Calculated properties

With DFT (r2SCAN), we obtain for tetragonal Sn3Ge2Si [I-4m2, tetragonal] a unit-cell volume of 338.9 Å³, a number of atoms in the cell of 12 and a volume per atom of 28.24 Å³.
Calculations on orthorhombic Ga3BP4 [Amm2, orthorhombic] with DFT (PBEsol) yield a unit cell volume (16 atoms) of 300.4 Å³ and a volume per atom of 18.78 Å³.
With DFT (r2SCAN), we obtain for MgZn2Se2Te [P3m1] a volume of the unit cell of 155.7 Å³ and a number of formula units Z of 1.
With DFT (r2SCAN), we obtain for tetragonal ScTiIr2 [P4/mmm, tetragonal] a unit cell volume of 62.92 Å³, a number of atoms in the cell of 4 and a volume per atom of 15.73 Å³.
With TM, we obtain for tetragonal SrPbBi2 [P4/mmm, tetragonal] a unit cell volume (4 atoms) of 124.1 Å³ and a volume per atom of 31.03 Å³.
With PET-MAD-S 1.6 (machine-learned potential), we obtain for rhombohedral BaSr2TiMoO8 [R3m, rhombohedral] a unit cell volume (hexagonal axes, Z = 3) of 614.0 Å³.
Calculations on Sc5PtAu4 [P4/mmm] with PET-OMat-S (machine-learned potential) yield a unit cell volume of 194.1 Å³, a number of formula units Z of 1 and a volume per atom of 19.41 Å³.
With DFT (r2SCAN), we obtain for ScTiCu4 [F-43m] a cell volume of 341.0 Å³, a number of atoms in the cell of 24 and a volume per atom of 14.21 Å³.
With DFT (LDA), we obtain for monoclinic BSF [P2_1/m, monoclinic] a volume of the conventional unit cell (6 atoms) of 84.22 Å³.
Calculations on Y6Al2CN [P4/mmm] with DFT (PBEsol) yield a volume of the conventional unit cell (10 atoms) of 218.8 Å³.
With DFT (r2SCAN), we obtain for monoclinic NaHSe (sodium hydrogen selenide) [P2_1/m, monoclinic] a conventional cell volume of 116.0 Å³ and a number of formula units Z of 2.
Calculations on rhombohedral Sc6TaO12 [R-3, rhombohedral] with r2SCAN+rVV10 yield a conventional cell volume (hexagonal axes) of 646.1 Å³ and a number of formula units Z of 3.
With DFT (r2SCAN), we obtain for orthorhombic WMo2NiB3 [Cmcm, orthorhombic] a conventional cell volume of 287.0 Å³, a number of formula units Z of 4 and a volume per atom of 10.25 Å³.
Calculations on trigonal SrNa2S2 [P-3m1, trigonal] with MS0 yield a volume of the unit cell (Z = 1) of 122.7 Å³.
With PET-MAD-S 1.6+D3(BJ) (machine-learned potential), we obtain for orthorhombic HfZrGe2O8 [Pmm2, orthorhombic] a unit cell volume of 126.4 Å³, a number of formula units Z of 1 and a volume per atom of 10.53 Å³.
With DFT (LDA), we obtain for Ca3Ag2Cu [Cmmm] a cell volume (Z = 2) of 263.7 Å³.
With HSE06+D3, we obtain for orthorhombic TeO2 (tellurium dioxide) [Ima2, orthorhombic] a volume of the conventional unit cell of 401.7 Å³ and a number of atoms in the cell of 24.
With r2SCAN+SOC, we obtain for BaNiGe [Pnma] a unit cell volume of 302.5 Å³, a number of atoms in the cell of 12 and a volume per atom of 25.21 Å³.
With DFT (r2SCAN), we obtain for monoclinic Tl2FePu3O12 [C2/m, monoclinic] a volume of the unit cell of 619.6 Å³ and a number of atoms in the cell of 36.
With hybrid DFT (HSE06), we obtain for tetragonal CaZn2AlSi [I-4m2, tetragonal] a cell volume V (10 atoms) of 185.8 Å³.
Calculations on MnNi3Te2Se2 [Cmm2] with DFT (r2SCAN) yield a conventional cell volume of 330.4 Å³ and a number of formula units Z of 2.
With MACE-MPA-0 (machine-learned potential), we obtain for tetragonal TiCo2Al [P4/mmm, tetragonal] a unit cell volume of 49.25 Å³ and a number of formula units Z of 1.
With rev-vdW-DF2, we obtain for tetragonal Zn3SSe2 [P4/nmm, tetragonal] a unit cell volume of 257.0 Å³ and a number of atoms in the cell of 12.
Calculations on cubic PbSn6GeTe8 [Fm-3m, cubic] with r2SCAN+rVV10 yield a unit cell volume of 2002 Å³, a number of formula units Z of 4 and a volume per atom of 31.28 Å³.